First-principles data

With DFT (r2SCAN), we obtain for Zn₃InAlO₆ (R3m) a slope of E_g versus pressure of 16.0 meV/GPa, a calculated slope of E_g versus the natural logarithm of volume of -2.74 eV, a calculated a_V (lowest direct gap) of -2.74 eV and a hydrostatic bulk modulus of 171 GPa.

With DFT (r2SCAN), we obtain for Ca3MoO6 (C2/m) a slope of E_g versus pressure of 19.1 meV/GPa, a calculated slope of E_g versus the natural logarithm of volume of -2.40 eV, a calculated a_V (lowest direct gap) of -2.64 eV and a hydrostatic bulk modulus of 126 GPa.

With r2SCAN+rVV10, we obtain for C₁₅H₁₀F₂O (P-1) a slope of E_g versus pressure of -169 meV/GPa, a calculated slope of E_g versus the natural logarithm of volume of 2.00 eV, a calculated a_V (lowest direct gap) of 1.86 eV and a hydrostatic bulk modulus of 11.8 GPa.

With DFT (r2SCAN), we obtain for PdSc₃O₆ (R-3) a slope of E_g versus pressure of -9.4 meV/GPa, a calculated slope of E_g versus the natural logarithm of volume of 1.66 eV, a calculated a_V (lowest direct gap) of 1.98 eV, a logarithmic derivative of the magnetic moment with respect to volume of 0.11 and a hydrostatic bulk modulus of 176 GPa.

Calculations on Li₂CuW₂O₈ (P-1) with DFT (r2SCAN) yield a slope of E_g versus pressure of -81.0 meV/GPa, a calculated slope of E_g versus the natural logarithm of volume of 5.87 eV, a calculated a_V (lowest direct gap) of 5.11 eV, a logarithmic derivative of the magnetic moment with respect to volume of 0.11 and a hydrostatic bulk modulus of 72.5 GPa.

Calculations on Cs₂CoF₆ (Fm-3m) with r2SCAN+U yield a slope of E_g versus pressure of -61.9 meV/GPa, a calculated slope of E_g versus the natural logarithm of volume of 1.20 eV, a calculated a_V (lowest direct gap) of 1.01 eV, a logarithmic derivative of the magnetic moment with respect to volume of 0.10 and a hydrostatic bulk modulus of 19.4 GPa.

With DFT (r2SCAN), we obtain for TlCuZrSe₃ (Cmcm) a slope of E_g versus pressure of 1.8 meV/GPa, a calculated slope of E_g versus the natural logarithm of volume of -0.07 eV, a calculated a_V (lowest direct gap) of -0.07 eV and a hydrostatic bulk modulus of 37.9 GPa.

Calculations on CaRhF₆ (R-3) with DFT (r2SCAN) yield a slope of E_g versus pressure of -29.1 meV/GPa, a calculated slope of E_g versus the natural logarithm of volume of 0.38 eV, a calculated a_V (lowest direct gap) of 0.34 eV, a logarithmic derivative of the magnetic moment with respect to volume of 0.01 and a hydrostatic bulk modulus of 13.1 GPa.

Calculations on SrCuScSe₃ (P2₁/m) with DFT (r2SCAN) yield a slope of E_g versus pressure of -16.5 meV/GPa, a calculated slope of E_g versus the natural logarithm of volume of 0.89 eV, a calculated a_V (lowest direct gap) of 0.34 eV and a hydrostatic bulk modulus of 53.9 GPa.

With DFT (r2SCAN), we obtain for Ag₃In₃SnS₈ (R-3m) a slope of E_g versus pressure of -25.3 meV/GPa, a calculated slope of E_g versus the natural logarithm of volume of 1.64 eV, a calculated a_V (lowest direct gap) of 1.64 eV and a hydrostatic bulk modulus of 64.7 GPa.

Calculations on Ba₂PdO₃ (Immm) with DFT (r2SCAN) yield a slope of E_g versus pressure of -0.6 meV/GPa, a calculated slope of E_g versus the natural logarithm of volume of 0.06 eV, a calculated a_V (lowest direct gap) of -1.85 eV and a hydrostatic bulk modulus of 94.8 GPa.

Calculations on skutterudite IrSb₃ with DFT (r2SCAN) yield a slope of E_g versus pressure of 38.7 meV/GPa, a calculated slope of E_g versus the natural logarithm of volume of -4.20 eV, a calculated a_V (lowest direct gap) of -4.20 eV and a hydrostatic bulk modulus of 108 GPa. Experimentally, it has a bulk modulus of 105 GPa (skutterudite, powder, 298 K, Birch fit below 10 GPa, B0' fixed at 6, high-pressure XRD).

Calculations on Pb2V2O7 (P21/c) with DFT (r2SCAN) yield a slope of E_g versus pressure of -34.6 meV/GPa, a calculated slope of E_g versus the natural logarithm of volume of 1.59 eV, a calculated a_V (lowest direct gap) of 1.42 eV and a hydrostatic bulk modulus of 46.0 GPa.

Calculations on Cu₂PdF₆ (C2/c) with DFT (r2SCAN) yield a slope of E_g versus pressure of -82.1 meV/GPa, a calculated slope of E_g versus the natural logarithm of volume of 1.28 eV, a calculated a_V (lowest direct gap) of 0.98 eV, a logarithmic derivative of the magnetic moment with respect to volume of -0.04 and a hydrostatic bulk modulus of 15.6 GPa.

With r2SCAN+rVV10, we obtain for K₂RuONBr₅ (Pnma) a slope of E_g versus pressure of -5.7 meV/GPa, a calculated slope of E_g versus the natural logarithm of volume of 0.10 eV, a calculated a_V (lowest direct gap) of 0.08 eV and a hydrostatic bulk modulus of 17.6 GPa.

With DFT (r2SCAN), we obtain for LiAsF6·H2O (Imma) a slope of E_g versus pressure of -30.1 meV/GPa, a calculated slope of E_g versus the natural logarithm of volume of 0.72 eV, a calculated a_V (lowest direct gap) of 0.72 eV and a hydrostatic bulk modulus of 24.0 GPa.

With r2SCAN+U, we obtain for CaMnSiO4 (Cmcm) a slope of E_g versus pressure of 10.5 meV/GPa, a calculated slope of E_g versus the natural logarithm of volume of -1.25 eV, a calculated a_V (lowest direct gap) of -3.07 eV, a logarithmic derivative of the magnetic moment with respect to volume of 0.06 and a hydrostatic bulk modulus of 119 GPa.

Calculations on CuMg₉O₁₀ (C2/m) with DFT (r2SCAN) yield a slope of E_g versus pressure of -4.1 meV/GPa, a calculated slope of E_g versus the natural logarithm of volume of 0.68 eV, a logarithmic derivative of the magnetic moment with respect to volume of 0.04 and a hydrostatic bulk modulus of 167 GPa.

Calculations on Ca5TaN5 (Pbcm) with DFT (r2SCAN) yield a slope of E_g versus pressure of 16.1 meV/GPa, a calculated slope of E_g versus the natural logarithm of volume of -1.50 eV, a calculated a_V (lowest direct gap) of -1.13 eV and a hydrostatic bulk modulus of 93.3 GPa.

Calculations on MnFe₇(PO₄)₈ (Pm) with r2SCAN+U yield a slope of E_g versus pressure of -7.1 meV/GPa, a calculated slope of E_g versus the natural logarithm of volume of 0.43 eV, a logarithmic derivative of the magnetic moment with respect to volume of 0.05 and a hydrostatic bulk modulus of 59.8 GPa.

With r2SCAN+rVV10, we obtain for C14H9ClN2O2S (P-1) a slope of E_g versus pressure of -104 meV/GPa, a calculated slope of E_g versus the natural logarithm of volume of 1.31 eV, a calculated a_V (lowest direct gap) of 1.29 eV and a hydrostatic bulk modulus of 12.6 GPa.

Calculations on orthorhombic LiMnO₂ with r2SCAN+U yield a slope of E_g versus pressure of -22.3 meV/GPa, a calculated slope of E_g versus the natural logarithm of volume of 2.41 eV, a calculated a_V (lowest direct gap) of 2.23 eV, a logarithmic derivative of the magnetic moment with respect to volume of 0.18 and a hydrostatic bulk modulus of 108 GPa.

Calculations on Pd₂ZrO₆ (P-31m) with DFT (r2SCAN) yield a slope of E_g versus pressure of 11.5 meV/GPa, a calculated slope of E_g versus the natural logarithm of volume of -2.44 eV, a calculated a_V (lowest direct gap) of -2.44 eV and a hydrostatic bulk modulus of 213 GPa.

Calculations on Nd3TaO7 (Cmcm) with DFT (r2SCAN) (remark: 4f levels left out) yield a slope of E_g versus pressure of 0.0 meV/GPa, a calculated slope of E_g versus the natural logarithm of volume of 0.00 eV, a calculated a_V (lowest direct gap) of 0.13 eV and a hydrostatic bulk modulus of 161 GPa.